At the DFT-PBEsol level, Sr₂IrH₅ (I4mm, No. 107) shows a volume of the conventional unit cell (Z = 2) of 215.8 Å³.
According to r2SCAN+rVV10, barium hexafluorostannate (BaSnF₆) (R3̄, No. 148) has a volume of the conventional unit cell (hexagonal axes, Z = 3) of 340.8 Å³.
At the DFT-PBEsol level, Ta3Pd (Cmmm) shows a volume of the conventional unit cell of 134.2 Å³ and a number of formula units Z of 2.
At the GAM level, Ca₃Cd₂As₄ (C2/m, No. 12) shows a volume of the conventional unit cell (Z = 2) of 462.1 Å³.
According to DFT-PBEsol, In5GaP6 (P3m1) has a volume of the conventional unit cell of 294.0 Å³ and a number of formula units Z of 1.
According to DFT-r2SCAN, ScAuAl (P6̄2c, No. 190) has a volume of the conventional unit cell of 331.9 Å³ and a number of atoms in the cell of 18.
At the DFT-HSE06 level, Zn₄Cu₄As₃P (I4mm, No. 107) shows a volume of the conventional unit cell of 369.9 Å³, a number of formula units Z of 2 and a volume per atom of 15.41 Å³.
According to r2SCAN+rVV10, KInCl₂ (P4/mmm, No. 123) has a volume of the conventional unit cell (Z = 1) of 123.5 Å³ and a volume per atom of 30.88 Å³.
According to DFT-PBE, GaBiO₃ (R3̄c, No. 167) has a volume of the conventional unit cell (hexagonal axes) of 361.2 Å³ and a number of formula units Z of 6.
At the optPBE-vdW level, Ta₄W₅ (I4/mmm, No. 139) shows a volume of the conventional unit cell of 306.7 Å³ and a number of formula units Z of 2.
At the DFT-PBEsol level, CdIn₂HfO₆ (P6̄m2, No. 187) shows a volume of the conventional unit cell of 137.3 Å³ and a number of atoms in the cell of 10.
At the MEAM (force field) level, NiAl₅ (P3̄m1, No. 164) shows a volume of the conventional unit cell of 91.81 Å³ and a number of atoms in the cell of 6.
At the vdW-DF2 level, NbTiS₄ (P1̄, No. 2) shows a volume of the conventional unit cell of 128.5 Å³ and a number of atoms in the cell of 6.
According to MACE-MPA-0 (machine-learned potential), HfZrNbN₃ (P3̄m1, No. 164) has a volume of the conventional unit cell of 139.2 Å³, a number of atoms in the cell of 12 and a volume per atom of 11.60 Å³.
According to TM, MgCd₃STe₃ (R3m, No. 160) has a volume of the conventional unit cell (hexagonal axes) of 758.3 Å³ and a number of formula units Z of 3.
According to DFT-r2SCAN, HfNiBeB3 (Amm2) has a volume of the conventional unit cell (Z = 4) of 218.9 Å³.
At the DFT-r2SCAN level, tin telluride (SnTe) (Pnma, No. 62) shows a volume of the conventional unit cell (8 atoms) of 269.4 Å³.
According to DFT-r2SCAN, CeN (Fm-3m) has a volume of the conventional unit cell (Z = 4) of 131.1 Å³ and a volume per atom of 16.39 Å³.
At the DFT-PBEsol level, titanium monoselenide (TiSe) (P6₃/mmc, No. 194) shows a volume of the conventional unit cell of 66.13 Å³ and a number of atoms in the cell of 4.
At the HSE06+D3 level, Te₄O₄SeS₃ (Cm, No. 8) shows a volume of the conventional unit cell of 483.2 Å³ and a number of formula units Z of 2.
At the r2SCAN+D3(BJ)-ATM level, NbW₂S₃Te₂Se (Cm, No. 8) shows a volume of the conventional unit cell of 391.9 Å³, a number of atoms in the cell of 18 and a volume per atom of 21.77 Å³.
According to MACE-MPA-0 (machine-learned potential), In2Ga2SbBi3 (Pm) has a volume of the conventional unit cell (Z = 1) of 238.1 Å³.
According to DFT-r2SCAN, Li₃BiN₂ (Cm, No. 8) has a volume of the conventional unit cell (Z = 2) of 188.6 Å³.
At the DFT-PBE level, Nb2Fe21C6 (Fm-3m) shows a volume of the conventional unit cell of 1169 Å³ and a number of atoms in the cell of 116.
At the DFT-r2SCAN level, Ca2Pt4Ga3Si (P-4m2) shows a volume of the conventional unit cell (Z = 1) of 183.0 Å³ and a volume per atom of 18.30 Å³.
According to r2SCAN+U+rVV10, zinc molybdate (ZnMoO₄) (P2/c, No. 13) has a volume of the conventional unit cell of 129.4 Å³, a number of formula units Z of 2 and a volume per atom of 10.78 Å³.
According to revPBE, zinc-blende InAs (F-43m) has a volume of the conventional unit cell (8 atoms) of 242.9 Å³ and a volume per atom of 30.36 Å³.
According to DFT-r2SCAN, GeSi₄C₅ (P2₁, No. 4) has a volume of the conventional unit cell of 212.8 Å³, a number of formula units Z of 2 and a volume per atom of 10.64 Å³.
At the PET-MAD-S 1.6 (machine-learned potential) level, RaPtBr₃Cl₃ (Cm, No. 8) shows a volume of the conventional unit cell (Z = 2) of 481.5 Å³.
At the rev-vdW-DF2 level, WAsI (P6̄m2, No. 187) shows a volume of the conventional unit cell of 128.7 Å³, a number of atoms in the cell of 6 and a volume per atom of 21.44 Å³.
According to DFT-PBEsol, arsenopyrite-type RuSbTe has a volume of the conventional unit cell (12 atoms) of 260.9 Å³.
At the DFT (LDA) level, Ba₃Fe₂O₆ (I4/mmm, No. 139) shows a volume of the conventional unit cell (Z = 2) of 321.8 Å³.